Simulation summary

crystal	symmetry	functional	result
InSb-IV	Cmcm, no. 63	r²SCAN+rVV10	cell volume (24 atoms) 670.3 Å³; volume per atom 27.93 Å³
Sn8Mn9Sr2	Cm, no. 8	r2SCAN	cell volume (38 atoms) 806.0 Å³; volume per atom 21.21 Å³